Simulation summary

Na₂Ca₃I₈ [C2/m, no. 12] by r2SCAN+rVV10 → mean electron mass 1.20 m_e
Mg2WPd9 [P4/mmm] by r2SCAN meta-GGA → nearest neighbours (Pd–Pd) 2.71 Å, nearest neighbours (W–Pd) 2.71 Å, nearest neighbours (Mg–Pd) 2.75 Å
rubidium germanium iodide (110) [Pm3̄m]/strontium chloride (110) [Fm3̄m] stack by r2SCAN+rVV10 with HSE06 band edges → valence offset (film less substrate) 3.05 eV, conduction offset (film less substrate) -3.23 eV
CrNi5As [P4/mmm] by r2SCAN + SOC → spin magnetisation 0.44 T
orthorhombic aluminium molybdate, F replacing O, site 8d at 0.24 0.18 0.49 by r2SCAN with HSE06 band edges (remark: further charges may be stable) → transition level above valence band (+1/0) 3.67 eV, transition level below conduction band (+1/0) 1.62 eV
RaPtTeO6 [P312] by r2SCAN meta-GGA → energy of formation -1.53 eV/atom
HfCo₄B₄ [P4₂/n, no. 86] by r2SCAN meta-GGA → states at the Fermi level per eV per atom of its element (Hf 5d) 0.24, states at the Fermi level per eV per atom of its element (Co 3d) 0.29, states at the Fermi level per eV per atom of its element (B 2p) 0.086
K₂CdSiTe₄ [I4̄2m, no. 121], +2% biaxial strain in the (110) plane by DFT (PBEsol) → volume 32.8 Å³/atom
Ac₅Bi₂O₁₀Cl [C2/m, no. 12] by r2SCAN meta-GGA → electrons per atom (filled shells, Ac 5f) 0.4, band centre from the valence band top (filled shells, Ac 5f) -1.34 eV, electrons per atom (filled shells, O 2p) 4.8, band centre from the valence band top (filled shells, O 2p) -1.46 eV, electrons per atom (filled shells, Cl 3p) 5.5, band centre from the valence band top (filled shells, Cl 3p) -2.20 eV
LaMg₄Rh (001) surface [Pmma, no. 51], top layer 2 Mg, then Rh by r2SCAN meta-GGA → work function 3.47 eV
La3CoAl3Si2 [P-62m] by MS1 → energy of formation -0.56 eV/atom
zinc sulfide (0001)A [P6₃mc] [4H polytype] on top of GST124(0001) [R3̄m] by r2SCAN+rVV10 → work of separation 0.20 J/m², shortest distance across 2.52 Å, interface dipole 0.36 eV